{"formula": "Pt2PdSb", "sg": "P4/mmm", "xc": "r2SCAN meta-GGA", "avg. Bader charge (Pt) [e]": -0.41, "avg. Bader charge (Pd) [e]": -0.08, "avg. Bader charge (Sb) [e]": 0.89}
{"formula": "YScZn", "sg": "P4/nmm", "xc": "DFT (PBEsol)", "average volume per atom [Å^3/atom]": 22.5}
{"formula": "hexagonal niobium disilicide", "xc": "r2SCAN meta-GGA", "ρλ along the worst axis [×10⁻¹⁶ Ω m²]": 20.4}
{"formula": "BaPtCuZn", "sg": "R3m", "xc": "r2SCAN meta-GGA", "⟨V_Bader⟩(Ba) [Å³]": 29.2, "⟨V_Bader⟩(Pt) [Å³]": 27.4, "⟨V_Bader⟩(Cu) [Å³]": 18.3, "⟨V_Bader⟩(Zn) [Å³]": 17.2}
{"formula": "Mo2SiGe3", "sg": "Amm2", "xc": "DFT (PBEsol)", "lowest optical phonon frequency at Γ (imaginary shown as negative) [cm-1]": 146.2, "electron-phonon coupling constant λ": 0.108, "electron MFP at room temperature [nm]": 20.76}
{"formula": "KHgP3O9", "sg": "P212121", "xc": "r2SCAN meta-GGA", "convex hull distance ΔE_hull [meV per atom]": 0.0, "cohesive energy (E_coh) [eV/atom]": 4.76, "ρ_calc [g/cm³]": 4.03, "E_form (SOC) [eV/atom]": -2.107}
{"formula": "AgAl", "sg": "P4/nmm", "xc": "r2SCAN meta-GGA", "4d-projected local density of states at the Fermi level per eV per silver atom": 0.057, "3p-projected local density of states at the Fermi level per eV per aluminum atom": 0.25}
{"formula": "GdCo", "sg": "I41/amd", "xc": "r2SCAN meta-GGA", "magnetic moment per atom [Bohr magnetons per atom]": 3.33}